First-principles data

Task: estimate the MACE-MPA-0 (machine-learned potential) result for Sr$_2$HfZrO$_6$ (#87).
Answer: unit cell volume 283.6 Å³ and number of formula units Z 2

Task: estimate the AM05 result for GaAs (#136).
Answer: unit cell volume 192.5 Å³ and number of formula units Z 4

Task: estimate the DFT-PBEsol result for Cu6Ge (R-3m).
Answer: unit cell volume (hexagonal axes) 249.9 Å³, number of atoms in the cell 21 and volume per atom 11.90 Å³

Task: estimate the DFT (LDA) result for L12 TiIr$_3$.
Answer: unit cell volume (Z = 1) 55.12 Å³ and volume per atom 13.78 Å³

Q: What does DFT-r2SCAN give for SrPt (#221)?
A: The unit cell volume (Z = 1) is 48.98 Å³ and the volume per atom is 24.49 Å³.

Task: estimate the DFT-r2SCAN result for Hf$_4$Sb$_2$H (#107).
Answer: unit cell volume (14 atoms) 264.7 Å³ and volume per atom 18.91 Å³

Q: What does DFT-r2SCAN give for CsIO4 (Pnma)?
A: The unit cell volume (Z = 4) is 509.3 Å³.

Q: What does PBE+D3(BJ) give for zinc-blende GaP (F-43m)?
A: The unit cell volume (Z = 4) is 162.1 Å³.

Task: estimate the DFT-PBEsol result for YZn$_2$Ga$_2$ (#129).
Answer: unit cell volume 175.2 Å³ and number of atoms in the cell 10

Q: What does DFT-r2SCAN give for CeThZr$_4$N$_8$ (#38)?
A: The unit cell volume (28 atoms) is 374.9 Å³.

Q: What does DFT-r2SCAN give for AlGa$_2$B$_3$N$_6$ (#8)?
A: The unit cell volume (Z = 2) is 203.7 Å³.

Q: What does DFT-r2SCAN give for Mg$_2$Zr$_6$Pt (#189)?
A: The unit cell volume (Z = 1) is 197.8 Å³.

Q: What does DFT-PBEsol give for Ag$_4$Zn$_2$Si$_2$Se$_3$S$_5$ (#1)?
A: The unit cell volume is 341.3 Å³ and the number of atoms in the cell is 16.

Task: estimate the DFT-PBE result for cubic perovskite CsGeCl$_3$.
Answer: unit cell volume (Z = 1) 152.2 Å³

Q: What does MACE-MPA-0 (machine-learned potential) give for PtFe (R-3m)?
A: The unit cell volume (hexagonal axes, Z = 3) is 85.18 Å³ and the volume per atom is 14.20 Å³.

Q: What does DFT-r2SCAN give for RaMnBiSb (I4/mmm)?
A: The unit cell volume is 541.6 Å³ and the number of atoms in the cell is 16.

Task: estimate the DFT-HSE06 result for NaFeO$_6$Cl (#149).
Answer: unit cell volume 97.63 Å³ and number of formula units Z 1

Q: What does DFT-HSE06 give for SrSnO3 (Cmcm)?
A: The unit cell volume (Z = 4) is 263.7 Å³ and the volume per atom is 13.18 Å³.

Q: What does DFT-r2SCAN give for Cu$_7$Ge (#225)?
A: The unit cell volume is 379.2 Å³ and the number of formula units Z is 4.

Task: estimate the DFT-PBEsol result for Sr2PdAg (P4/mmm).
Answer: unit cell volume 106.0 Å³ and number of atoms in the cell 4

Q: What does DFT-PBEsol give for Cr3Hf2Ta3C8 (P2/m)?
A: The unit cell volume is 165.0 Å³ and the number of atoms in the cell is 16.

Q: What does r²SCAN+D3(BJ) give for Ga$_3$Al$_2$P$_3$Sb$_2$ (#44)?
A: The unit cell volume is 463.1 Å³, the number of atoms in the cell is 20 and the volume per atom is 23.16 Å³.

Task: estimate the r²SCAN+D3(BJ)-ATM result for MgCd3Se4 (P-43m).
Answer: unit cell volume (8 atoms) 222.6 Å³

Q: What does DFT (LDA) give for CdI2-type HfSe$_2$?
A: The unit cell volume (Z = 1) is 69.47 Å³.